Simulation summary

We ran SOGGA11 on Pb3Sn2CdTe6 [C2/m, #12] and found that its cell volume (24 atoms) is 755.7 Å³.
When K2RuTaO6 [Cmmm, #65] is calculated with r²SCAN, the unit cell volume (Z = 4) is 487.6 Å³.
We ran r2SCAN+rVV10 on Li4CuCl5 [R3m, #160] and found that its volume of the unit cell (hexagonal axes) is 591.9 Å³, its number of formula units Z is 3 and its volume per atom is 19.73 Å³.
We ran r2SCAN+rVV10 on LiCuCdSiSe4 [I-4, #82] and found that its unit cell volume (16 atoms) is 368.6 Å³.
When VIr3Al2 [P4/mmm, #123] is calculated with AM05, the unit cell volume is 80.27 Å³ and the number of atoms in the cell is 6.
When MgTeO4 [F-43m, #216] is calculated with SevenNet-l3i5 (machine-learned potential), the volume of the conventional unit cell (24 atoms) is 652.6 Å³ and the volume per atom is 27.19 Å³.
When LaRh3 [P63/mmc, #194] is calculated with r²SCAN, the unit-cell volume (24 atoms) is 433.9 Å³.
We ran r²SCAN on BeAl2O4 [Pnma] and found that its conventional cell volume (Z = 4) is 227.4 Å³.
We ran r²SCAN on Rb4CdV5O15Cl [P4] and found that its unit cell volume (Z = 1) is 465.9 Å³.
We ran r²SCAN on In2Hf2O7 [C2/m, #12] and found that its cell volume V (22 atoms) is 330.8 Å³ and its volume per atom is 15.04 Å³.
When ordered RbSr0.5Ca0.5As [P-4m2, #115] is calculated with PBEsol, the cell volume V (6 atoms) is 217.1 Å³.
When LaCuPdAu [Pmmm, #47] is calculated with vdW-DF3-opt1, the unit-cell volume (4 atoms) is 77.78 Å³ and the volume per atom is 19.45 Å³.
We ran r²SCAN on Cd2ZnTe3 [Imm2, #44] and found that its conventional cell volume (Z = 2) is 394.5 Å³ and its volume per atom is 32.88 Å³.
When AlB2N3 [Cm, #8] is calculated with PET-MAD-S 1.6 (machine-learned potential), the conventional cell volume is 220.6 Å³, the number of atoms in the cell is 24 and the volume per atom is 9.191 Å³.
When Sc2Mo [P4/nmm, #129] is calculated with r²SCAN, the conventional cell volume is 128.3 Å³ and the number of atoms in the cell is 6.
When KTlCl2 [P-3m1, #164] is calculated with LDA, the unit-cell volume is 116.0 Å³, the number of atoms in the cell is 4 and the volume per atom is 29.00 Å³.
We ran PET-MAD-S 1.6+D3(BJ) (machine-learned potential) on Zn2CdAl3Bi3Te3 [Cm] and found that its volume of the conventional unit cell (Z = 2) is 744.7 Å³ and its volume per atom is 31.03 Å³.
When TaMo3 [Pm-3m] is calculated with PBEsol, the unit-cell volume is 64.81 Å³, the number of formula units Z is 1 and the volume per atom is 16.20 Å³.
When ordered SnS0.5Te0.5 [Cm, #8] is calculated with PET-MAD-S 1.6 (machine-learned potential), the volume of the conventional unit cell (8 atoms) is 234.9 Å³.
We ran r2SCAN+D4 on Mg2Zn3Se2Te3 [R3m] and found that its unit cell volume (hexagonal axes, 30 atoms) is 828.3 Å³.
When LaAlSi [I41md, #109] is calculated with PET-OMat-S (machine-learned potential), the volume of the unit cell (12 atoms) is 275.2 Å³.
We ran r²SCAN on TiVC2 [P-3m1, #164] and found that its unit cell volume is 113.9 Å³ and its number of atoms in the cell is 12.
We ran PBEsol on W3As4 [I4/mmm] and found that its unit cell volume is 220.6 Å³, its number of atoms in the cell is 14 and its volume per atom is 15.76 Å³.
We ran r2SCAN+rVV10 on ZrBr3 [P63/mcm, #193] and found that its unit cell volume is 244.6 Å³ and its number of formula units Z is 2.
We ran BEEF-vdW on Cd3Ga3As3SeS2 [Cm, #8] and found that its volume of the unit cell is 620.0 Å³, its number of formula units Z is 2 and its volume per atom is 25.83 Å³.
When La5Ge3 [P63/mcm, #193] is calculated with r²SCAN, the cell volume (16 atoms) is 490.9 Å³.
When B2NP [P-4m2, #115] is calculated with vdW-DF2, the cell volume is 72.00 Å³ and the number of atoms in the cell is 8.
We ran r²SCAN on Li2ZnBr4 [P-42m] and found that its unit cell volume is 190.8 Å³, its number of formula units Z is 1 and its volume per atom is 27.26 Å³.
We ran r²SCAN on Ag6Re2O8TeSe [P21] and found that its unit cell volume (36 atoms) is 773.6 Å³.
When Ta2P3 [C2/m, #12] is calculated with PBEsol, the unit-cell volume (Z = 4) is 336.0 Å³.
We ran r2SCAN+U on CrVO4 [Cc, #9] and found that its unit cell volume is 240.2 Å³ and its number of atoms in the cell is 24.
When Sr2P [R-3m] is calculated with r2SCAN+rVV10, the unit cell volume (hexagonal axes, 9 atoms) is 379.4 Å³ and the volume per atom is 42.15 Å³.